Computed values

Crystal & Symmetry & Theory & Result \\
\hline
Tl6PuO12 & R-3 & r2SCAN & electrons per atom (filled shells, Tl 6s) 0.8; band centre from the Fermi level (filled shells, Tl 6s) -6.58 eV; electrons per atom (filled shells, Tl 6p) 0.7; band centre from the Fermi level (filled shells, Tl 6p) -4.47 eV; electrons per atom (filled shells, Pu 6d) 1.7; band centre from the Fermi level (filled shells, Pu 6d) -5.04 eV \\
Ga2HfTi2 & P4/mbm & r2SCAN & electrons per atom (filled shells, Hf 5d) 3.0; band centre from the Fermi level (filled shells, Hf 5d) -1.48 eV; electrons per atom (filled shells, Ti 3d) 2.9; band centre from the Fermi level (filled shells, Ti 3d) -1.25 eV; electrons per atom (filled shells, Ga 4s) 1.1; band centre from the Fermi level (filled shells, Ga 4s) -6.76 eV \\